Simulation summary

1. Co7(TeO3)4Br6 (C2/c, no. 15): r²SCAN+U shifted to the HSE06 gap RI (589 nm, ⊥ bc plane) 2.01, n (E ∥ b, λ = 589 nm) 2.06, refractive index along the c axis at 589 nm 2.10
2. Ni2GeS4 (I-42m, no. 121): MACE-MPA-0 (machine-learned potential) volume per atom 19.3 Å³ per atom
3. Fe4Al9 (P4/mmm, no. 123), double counting: fixed, kelvin: 600: r²SCAN+DMFT at 600 K with a fixed double counting proportion of states on the magnetic ions at the poorer edge of the DMFT band gap, defined as 0 if the gap is absent or set by a broad band 0.00 %
4. Pd4Ni (I4/mmm, no. 139): PET-OMat-S (machine-learned potential) elastic tensor component C44 83.82 GPa, VRH Poisson's ratio 0.357, vL (polycrystal) 4.590 km/s, polycrystalline transverse sound velocity 2.166 km/s, Debye temperature from elastic constants 297.9 K
5. bcc wolfram: r2SCAN VRH Poisson's ratio 0.285, vL (polycrystal) 5.276 km/s, polycrystalline transverse sound velocity 2.894 km/s, Debye temperature from elastic constants 381.9 K [measured: Poisson's ratio 0.28 (bcc), longitudinal speed of sound 5.18 km/s (ultrasonic), transverse speed of sound 2890 m/s (298 K, annealed), Debye temperature 310 K (3-layer polytype, calorimetric, Debye curve fitted where Cm = half of 3R)]
6. strontium metaborate (Pbcn, no. 60), F replacing O (F(O)), 8d site (0.09, 0.24, 0.59): r²SCAN with HSE06 band edges charge-state transition level (+1/-1) referenced to the VBM 4.83 eV, charge-state transition level (+1/-1) under the CBM 2.00 eV
7. LuTiGa (P4/nmm, no. 129): PBEsol (remark: without LO-TO splitting) highest-frequency Γ mode without LO–TO splitting 265 1/cm
8. Li2PdPb (F-43m, no. 216): r2SCAN volume per atom 16.9 Å³ per atom
9. Na8OBr3Cl3 (R-3m, no. 166): r²SCAN+rVV10 E above hull 40 meV/atom, cohesive energy (E_coh) 3.18 eV/atom, density 2.49 g/cm3
10. Ca15NiIr4O24 (C2, no. 5): r²SCAN+U DOS at EF 0.19 per eV per atom
11. LaLuNi4Ga2 (P-6m2, no. 187): mBEEF mean density of states in a window of roughly ±0.2 eV centred on EF 0.548 states/eV per atom
12. C14H14N6O (Cc, no. 9): r²SCAN with spin–orbit coupling spin-splitting energy ΔE (VB) 0.00 meV, conduction-band spin splitting Δc 0.00 meV
13. Pd6BiSb2 (P-62m, no. 189): r2SCAN Vzz(Bi) 28.9 ×10²¹ V/m², asymmetry parameter of the electric field gradient at Bi 0.00, magnitude of the Bi quadrupole coupling constant 295 MHz, frequency of the uppermost Bi NQR line 49.2 MHz, Vzz(Sb) 20.5 ×10²¹ V/m², asymmetry parameter of the electric field gradient at Sb 0.00
14. lithium hexafluorostannate (P-31m, no. 162): HSE06+BSE Eb (lowest direct exciton) 2.499 eV, lowest bright exciton energy 5.645 eV, n at 589 nm including e–h interaction 1.534
15. CeNi (Cmcm, no. 63): r2SCAN Im ε_inter at ħω = 3 eV 18, Im ε_inter at ħω = 5 eV 6.7
16. InNbTeO5(TeO3) (Pca21, no. 29): HSE06 electronic dielectric constant 4.57, refractive index 2.14, n_max − n_min 0.104, reflectivity below the band gap 0.132, electronic polarizability 20.9 Å³ per formula unit